Simulation summary

We ran HSE06 on a random alloy of ZnSn0.125Ge0.875As2 (space group I-42d) and found that its energy gap to the conduction band edge at the zone-boundary point k = (0.5, 0.5, 0) is 1.32 eV. When a disordered solid solution of BaxSr1−xMoO4 (x = 0.9) (space group I41/a) is calculated with HSE06, the band gap from the valence band maximum to the conduction band edge near k = (0.38, 0.36, 1) is 5.67 eV. We ran HSE06 on a disordered solid solution of LaLuxSc1−xO3 (x = 0.875) (space group Pnma) and found that its energy gap to the conduction band edge at the zone-boundary point k = (0.5, 0, 0.5) is 6.54 eV. When a disordered solid solution of Cu3AsS3Se (space group I-42m) is calculated with HSE06, the energy gap to the conduction band edge at the zone-boundary point k = (0.5, 0.5, 0.5) is 0.76 eV.